Computed values

* PtGeTe4 (C2/m): r²SCAN+rVV10 interband ε2 (0.5 eV) 39, interband ε2 (0.75 eV) 58, interband ε2 (1 eV) 54, interband ε2 (1.25 eV) 50, interband ε2 (1.5 eV) 38, interband ε2 (2 eV) 28
* LaPdPtIn (P-6m2, no. 187): r²SCAN interband ε2 (0.5 eV) 87, interband ε2 (0.75 eV) 45, interband ε2 (1 eV) 32, interband ε2 (1.25 eV) 19, interband ε2 (1.5 eV) 13, interband ε2 (2 eV) 7.7
* Sr2PdIn2 (C2/m): r²SCAN interband ε2 (3 eV) 5.5, interband ε2 (5 eV) 3.3
* SrPdAu (C2/m, no. 12): r²SCAN interband ε2 (3 eV) 9.9, interband ε2 (5 eV) 4.4
* Ba2IrN (P4/mmm, no. 123): r²SCAN+rVV10 interband ε2 (3 eV) 5.3, interband ε2 (5 eV) 3.0